Calculated properties

- LN-type zinc metastannate, T = 300 K: r2SCAN meta-GGA lattice component of thermal conductivity (κ_l) 8.0 W/m-K, lattice contribution to thermal conductivity in the isotopically pure limit 8.1 W/m-K, lattice thermal conductivity at a grain size of 100 nm 4.8 W/m-K, lattice heat diffusivity 2.8 mm²/s, isochoric heat capacity per unit volume 2.87 MJ/(m³ K), heat-capacity-weighted anharmonic phonon linewidth as a percentage of frequency 2.3
- CuFeCr4S8 in #216, T = 300 K: r2SCAN meta-GGA lattice component of thermal conductivity (κ_l) 14 W/m-K, lattice contribution to thermal conductivity in the isotopically pure limit 14 W/m-K, lattice thermal conductivity at a grain size of 100 nm 6.3 W/m-K, lattice heat diffusivity 6.6 mm²/s, isochoric heat capacity per unit volume 2.11 MJ/(m³ K), heat-capacity-weighted anharmonic phonon linewidth as a percentage of frequency 0.71
- Nb3Al2C in #213, T = 300 K: r2SCAN meta-GGA (remark: metallic, and in good metals electrons carry most of the heat; the lattice part leaves out scattering by electrons, so may be too high) lattice component of thermal conductivity (κ_l) 14 W/m-K, lattice contribution to thermal conductivity in the isotopically pure limit 14 W/m-K, lattice thermal conductivity at a grain size of 100 nm 7.5 W/m-K, lattice heat diffusivity 5.9 mm²/s, isochoric heat capacity per unit volume 2.33 MJ/(m³ K), heat-capacity-weighted anharmonic phonon linewidth as a percentage of frequency 0.31
- Tm2Ru2O7 in Fd-3m, at 600 K: r2SCAN meta-GGA lattice component of thermal conductivity (κ_l) 2.4 W/m-K, lattice contribution to thermal conductivity in the isotopically pure limit 2.4 W/m-K, lattice thermal conductivity at a grain size of 100 nm 1.9 W/m-K, lattice heat diffusivity 0.72 mm²/s, isochoric heat capacity per unit volume 3.34 MJ/(m³ K), heat-capacity-weighted anharmonic phonon linewidth as a percentage of frequency 6.9
- NiTi2O5 in Cmcm, at 600 K: r²SCAN+U lattice component of thermal conductivity (κ_l) 4.6 W/m-K, lattice contribution to thermal conductivity in the isotopically pure limit 4.6 W/m-K, lattice thermal conductivity at a grain size of 100 nm 3.4 W/m-K, lattice heat diffusivity 1.4 mm²/s, isochoric heat capacity per unit volume 3.36 MJ/(m³ K), heat-capacity-weighted anharmonic phonon linewidth as a percentage of frequency 7.0
- ZnCoP2O7 in #14, T = 300 K: r²SCAN+U lattice component of thermal conductivity (κ_l) 3.1 W/m-K, lattice contribution to thermal conductivity in the isotopically pure limit 3.1 W/m-K, lattice thermal conductivity at a grain size of 100 nm 2.4 W/m-K, lattice heat diffusivity 1.2 mm²/s, isochoric heat capacity per unit volume 2.49 MJ/(m³ K), heat-capacity-weighted anharmonic phonon linewidth as a percentage of frequency 2.5
- Ba2Zn2AsPO in Cm, at 300 K: r2SCAN meta-GGA lattice component of thermal conductivity (κ_l) 2.4 W/m-K, lattice contribution to thermal conductivity in the isotopically pure limit 2.5 W/m-K, lattice thermal conductivity at a grain size of 100 nm 1.7 W/m-K, lattice heat diffusivity 1.4 mm²/s, isochoric heat capacity per unit volume 1.76 MJ/(m³ K), heat-capacity-weighted anharmonic phonon linewidth as a percentage of frequency 3.1
- titanium nitride fluoride (TiNF) in #59, T = 300 K: r²SCAN+rVV10 lattice thermal conductivity κ_L in the a direction 18 W/m-K, lattice thermal conductivity along the b axis 11 W/m-K, κ_lat (c axis) 2.7 W/m-K
- Ni2ScTaO6 in #146, T = 600 K: r²SCAN+U lattice component of thermal conductivity (κ_l) 4.5 W/m-K, lattice contribution to thermal conductivity in the isotopically pure limit 4.5 W/m-K, lattice thermal conductivity at a grain size of 100 nm 3.1 W/m-K, lattice heat diffusivity 1.3 mm²/s, isochoric heat capacity per unit volume 3.55 MJ/(m³ K), heat-capacity-weighted anharmonic phonon linewidth as a percentage of frequency 4.2
- InP4N7 in #31, T = 600 K: r2SCAN meta-GGA lattice component of thermal conductivity (κ_l) 3.7 W/m-K, lattice contribution to thermal conductivity in the isotopically pure limit 3.7 W/m-K, lattice thermal conductivity at a grain size of 100 nm 3.5 W/m-K, lattice heat diffusivity 1.3 mm²/s, isochoric heat capacity per unit volume 2.89 MJ/(m³ K), heat-capacity-weighted anharmonic phonon linewidth as a percentage of frequency 2.3
- Ba2(CO3)F2 in #60, T = 300 K: r2SCAN meta-GGA lattice component of thermal conductivity (κ_l) 1.3 W/m-K, lattice contribution to thermal conductivity in the isotopically pure limit 1.3 W/m-K, lattice thermal conductivity at a grain size of 100 nm 1.1 W/m-K, isochoric heat capacity per unit volume 1.97 MJ/(m³ K)
- Zn5TeSe4 in #160, T = 300 K: r2SCAN meta-GGA lattice component of thermal conductivity (κ_l) 11 W/m-K, lattice contribution to thermal conductivity in the isotopically pure limit 12 W/m-K, lattice thermal conductivity at a grain size of 100 nm 5.5 W/m-K, lattice heat diffusivity 6.9 mm²/s, isochoric heat capacity per unit volume 1.65 MJ/(m³ K), heat-capacity-weighted anharmonic phonon linewidth as a percentage of frequency 0.97
- Li2CdGeS4 in Pmn21, at 600 K: r2SCAN meta-GGA lattice component of thermal conductivity (κ_l) 2.2 W/m-K, lattice contribution to thermal conductivity in the isotopically pure limit 2.2 W/m-K, lattice thermal conductivity at a grain size of 100 nm 1.5 W/m-K, lattice heat diffusivity 1.2 mm²/s, isochoric heat capacity per unit volume 1.87 MJ/(m³ K), heat-capacity-weighted anharmonic phonon linewidth as a percentage of frequency 3.9
- BaLaON in Pca21, at 300 K: r2SCAN meta-GGA lattice thermal conductivity κ_L in the a direction 4.8 W/m-K, lattice thermal conductivity along the b axis 3.5 W/m-K, κ_lat (c axis) 8.6 W/m-K
- Gd2HfO5 in #62, T = 300 K: r2SCAN meta-GGA lattice thermal conductivity κ_L in the a direction 4.4 W/m-K, lattice thermal conductivity along the b axis 9.1 W/m-K, κ_lat (c axis) 4.7 W/m-K
- NiAs2O4 in P42/mbc, at 300 K: r²SCAN+U lattice component of thermal conductivity (κ_l) 6.9 W/m-K, lattice contribution to thermal conductivity in the isotopically pure limit 7.0 W/m-K, lattice thermal conductivity at a grain size of 100 nm 4.3 W/m-K, lattice heat diffusivity 3.0 mm²/s, isochoric heat capacity per unit volume 2.33 MJ/(m³ K), heat-capacity-weighted anharmonic phonon linewidth as a percentage of frequency 1.5
- Zn2CrV3O8 in #148, T = 600 K: r²SCAN+U lattice thermal conductivity κ_L in the a direction 11 W/m-K, lattice thermal conductivity along the b axis 11 W/m-K, κ_lat (c axis) 11 W/m-K
- CoPt3O8 in R-3m, at 300 K: r²SCAN+rVV10 lattice thermal conductivity κ_L in the a direction 140 W/m-K, lattice thermal conductivity along the b axis 140 W/m-K, κ_lat (c axis) 5.1 W/m-K
- Ge(PO4)F in Pnma, at 300 K: r2SCAN meta-GGA lattice component of thermal conductivity (κ_l) 8.8 W/m-K, lattice contribution to thermal conductivity in the isotopically pure limit 8.9 W/m-K, lattice thermal conductivity at a grain size of 100 nm 6.0 W/m-K, lattice heat diffusivity 3.6 mm²/s, isochoric heat capacity per unit volume 2.47 MJ/(m³ K), heat-capacity-weighted anharmonic phonon linewidth as a percentage of frequency 1.7
- Na5TaO5 in #15, T = 300 K: r2SCAN meta-GGA lattice component of thermal conductivity (κ_l) 3.1 W/m-K, lattice contribution to thermal conductivity in the isotopically pure limit 3.1 W/m-K, lattice thermal conductivity at a grain size of 100 nm 2.4 W/m-K, lattice heat diffusivity 1.2 mm²/s, isochoric heat capacity per unit volume 2.46 MJ/(m³ K), heat-capacity-weighted anharmonic phonon linewidth as a percentage of frequency 3.3
- CaCoN in #131, T = 600 K: r2SCAN meta-GGA lattice thermal conductivity κ_L in the a direction 14 W/m-K, lattice thermal conductivity along the b axis 14 W/m-K, κ_lat (c axis) 3.5 W/m-K
- KV5Se8 in #8, T = 300 K: r2SCAN meta-GGA lattice component of thermal conductivity (κ_l) 1.7 W/m-K, lattice contribution to thermal conductivity in the isotopically pure limit 1.8 W/m-K, lattice thermal conductivity at a grain size of 100 nm 1.3 W/m-K, lattice heat diffusivity 0.95 mm²/s, isochoric heat capacity per unit volume 1.83 MJ/(m³ K), heat-capacity-weighted anharmonic phonon linewidth as a percentage of frequency 2.4
- SrTiTeO6 in #149, T = 300 K: r2SCAN meta-GGA lattice component of thermal conductivity (κ_l) 6.0 W/m-K, lattice contribution to thermal conductivity in the isotopically pure limit 6.0 W/m-K, lattice thermal conductivity at a grain size of 100 nm 4.2 W/m-K, lattice heat diffusivity 2.7 mm²/s, isochoric heat capacity per unit volume 2.20 MJ/(m³ K), heat-capacity-weighted anharmonic phonon linewidth as a percentage of frequency 1.8
- SrBi2O4 in #12, T = 300 K: r²SCAN+rVV10 lattice thermal conductivity κ_L in the a direction 0.92 W/m-K, lattice thermal conductivity along the b axis 5.0 W/m-K, κ_lat (c axis) 1.6 W/m-K
- MgCO3 in P321, at 600 K: r2SCAN meta-GGA lattice thermal conductivity κ_L in the a direction 5.1 W/m-K, lattice thermal conductivity along the b axis 5.1 W/m-K, κ_lat (c axis) 4.2 W/m-K
- scheelite-type samarium arsenate, T = 300 K: r2SCAN meta-GGA lattice component of thermal conductivity (κ_l) 8.9 W/m-K, lattice contribution to thermal conductivity in the isotopically pure limit 9.1 W/m-K, lattice thermal conductivity at a grain size of 100 nm 5.7 W/m-K, lattice heat diffusivity 3.6 mm²/s, isochoric heat capacity per unit volume 2.48 MJ/(m³ K), heat-capacity-weighted anharmonic phonon linewidth as a percentage of frequency 1.1
- Li2TeO4 in P4122, at 600 K: r2SCAN meta-GGA lattice thermal conductivity κ_L in the a direction 2.2 W/m-K, lattice thermal conductivity along the b axis 2.2 W/m-K, κ_lat (c axis) 2.2 W/m-K
- sodium tetrachloropalladate (Na2PdCl4) in #130, T = 300 K: r2SCAN meta-GGA lattice thermal conductivity κ_L in the a direction 1.1 W/m-K, lattice thermal conductivity along the b axis 1.1 W/m-K, κ_lat (c axis) 0.75 W/m-K
- aluminum thiophosphate (AlPS4) in #23, T = 300 K: r²SCAN+rVV10 lattice thermal conductivity κ_L in the a direction 19 W/m-K, lattice thermal conductivity along the b axis 0.70 W/m-K, κ_lat (c axis) 0.97 W/m-K
- Ba2Ca2As2O in #139, T = 600 K: r²SCAN+rVV10 lattice component of thermal conductivity (κ_l) 1.8 W/m-K, lattice contribution to thermal conductivity in the isotopically pure limit 1.8 W/m-K, lattice thermal conductivity at a grain size of 100 nm 1.3 W/m-K, lattice heat diffusivity 1.2 mm²/s, isochoric heat capacity per unit volume 1.53 MJ/(m³ K), heat-capacity-weighted anharmonic phonon linewidth as a percentage of frequency 4.3
- lanthanum rhodate (LaRhO3) in #62, T = 300 K: r2SCAN meta-GGA lattice thermal conductivity κ_L in the a direction 6.2 W/m-K, lattice thermal conductivity along the b axis 5.9 W/m-K, κ_lat (c axis) 6.4 W/m-K; vs lab value: thermal conductivity = 1.5 W/(m K) (GdFeO3 type, polycrystal, 300 K)
- CuCrSbO6 in #102, T = 600 K: r²SCAN+U lattice component of thermal conductivity (κ_l) 6.6 W/m-K, lattice contribution to thermal conductivity in the isotopically pure limit 6.6 W/m-K, lattice thermal conductivity at a grain size of 100 nm 5.1 W/m-K, lattice heat diffusivity 1.8 mm²/s, isochoric heat capacity per unit volume 3.71 MJ/(m³ K), heat-capacity-weighted anharmonic phonon linewidth as a percentage of frequency 2.9